First-principles data

| Crystal | Space group | Theory | Result |
|---|---|---|---|
| In$_{4}$HgAs$_{4}$Te | #160 | DFT-r2SCAN | volume of the conventional unit cell (hexagonal axes) 893.2 Å³; number of formula units Z 3 |
| Ga8P7Sb | I-42m | PET-OMAD-S (machine-learned potential) | volume of the conventional unit cell 671.8 Å³; number of atoms in the cell 32 |